First-principles data

| crystal | space group | functional | calculated energy by which the lowest direct gap exceeds the band gap with the DD-RSH-CAM functional [eV] |
|---|---|---|---|
| Cs₂ZnTiO₄ | #82 | DD-RSH-CAM with spin-orbit coupling | 0.00 |